{"compound": "Ba3SrMg2", "space_group": "P4mm, #99", "method": "DFT-r2SCAN", "net spin moment [Bohr magnetons per atom]": 0.00}
{"compound": "Zr6MnTe2", "space_group": "P-62m", "method": "DFT-r2SCAN", "net spin moment [Bohr magnetons per atom]": 0.26}
{"compound": "MnAlGe", "space_group": "Pmmn, #59", "system": "↑↓↑↓ spin order", "experiment": "MnAlGe (Cu2Sb type, P4/nmm): saturation moment per atom 0.567 μB (spontaneous moment)", "method": "DFT-HSE06", "net spin moment [Bohr magnetons per atom]": 0.00}
{"compound": "Cu16Cd7SnSi8Se24S8", "space_group": "Cm, #8", "method": "r2SCANh", "net spin moment [Bohr magnetons per atom]": 0.00}
{"compound": "ScVAsSe2", "space_group": "R-3m, #166", "method": "r2SCAN+rVV10", "net spin moment [Bohr magnetons per atom]": 0.00}
{"compound": "MnNiSe2O8", "space_group": "P-3m1", "method": "mTASK", "remark": "not the ground state", "net spin moment [Bohr magnetons per atom]": 0.58}
{"compound": "C54 TiGe2", "space_group": "Fddd, #70", "method": "DFT-r2SCAN", "net spin moment [Bohr magnetons per atom]": 0.00}
{"compound": "Nb2Co3Ga2", "space_group": "R3m, #160", "method": "DFT-r2SCAN", "net spin moment [Bohr magnetons per atom]": 0.13}
{"compound": "MnAlTeO6", "space_group": "C2/c, #15", "method": "r2SCAN+U", "net spin moment [Bohr magnetons per atom]": 0.44}
{"compound": "LaSb2", "space_group": "Cmce, #64", "method": "r2SCAN+rVV10", "net spin moment [Bohr magnetons per atom]": 0.00}
{"compound": "Rb2AgCrSe4", "space_group": "Fddd", "method": "r2SCAN+rVV10", "net spin moment [Bohr magnetons per atom]": 0.12}
{"compound": "FeNi2Rh", "space_group": "P4/mmm, #123", "method": "DFT-r2SCAN", "net spin moment [Bohr magnetons per atom]": 1.38}